DFT results

| compound | symmetry | system | theory | result |
|---|---|---|---|---|
| Ti2NbWN2 | P4mm | - | PET-MAD-S 1.6 (machine-learned potential) | wavenumber of the lowest-lying optical phonon at the Brillouin zone centre (negative if imaginary) 84.93 cm⁻¹ |
| tetragonal SrRh$_{2}$Ge$_{2}$ | I4/mmm | - | DFT (r2SCAN) | minimum rhodium–germanium bond distance d$_{min}$ 2.45 Å; minimum strontium–germanium bond distance d$_{min}$ 3.30 Å |
| NbRuCo2 | I4/mmm | - | DFT (PBEsol) | formation energy from the elements -0.14 eV atom⁻¹ |
| monoclinic Ca$_{2}$MoO$_{5}$ | C2 | (001) biaxial strain, ε = -2.25% | hybrid DFT (HSE06) | longest Ca–neighbour distance in the first coordination sphere 2.611 Å; strain perpendicular to the (001) plane 1.576 % |
| hexagonal Ti$_{10}$Sn$_{3}$Bi$_{3}$ | P-62m | - | DFT (r2SCAN) | density of states at the Fermi level with spin-orbit coupling 0.60 per eV per atom |
| PuSeBr | Pmmn | - | hybrid DFT (HSE06) | theoretical E$_{g}$ 2.31 eV |
| rhombohedral TlPrTe$_{2}$ | R-3m | p-type conduction | hybrid DFT (HSE06) | Seebeck coefficient S at T = 300 K and doping concentration 1e+18 cm⁻³ 288 μV K⁻¹; Seebeck coefficient S at T = 300 K and doping concentration 1e+19 cm⁻³ 118 μV K⁻¹; Seebeck coefficient S at T = 300 K and doping concentration 1e+20 cm⁻³ 35 μV K⁻¹ |
| monoclinic Sn$_{2}$S$_{3}$ | P2$_{1}$/m | - | r²SCAN+rVV10 | B$_{0}$ 33 GPa |
| Ag5Zn2 | P-1 | - | PET-OMat-S (machine-learned potential) | formation energy from the elements -0.04 eV atom⁻¹ |
| monoclinic K$_{4}$HBrCl$_{2}$ | P2/m | - | r²SCAN+rVV10 | number of 3p electrons per potassium atom in filled states 6.0; occupied K 3p band centre relative to the VBM -12.95 eV; number of 1s electrons per hydrogen atom in filled states 1.6; occupied H 1s band centre relative to the VBM -0.16 eV; number of 4p electrons per bromine atom in filled states 5.8; occupied Br 4p band centre relative to the VBM -2.22 eV |
| tetragonal MoPd$_{7}$ | I4/mmm | - | DFT (r2SCAN) | DOS near E$_{F}$ (about ±0.2 eV) 0.846 states/eV per atom |
| cubic Pb$_{2}$CuWO$_{6}$ | Fm-3m | - | TASK | total magnetic moment per atom 0.10 Bohr magnetons per atom |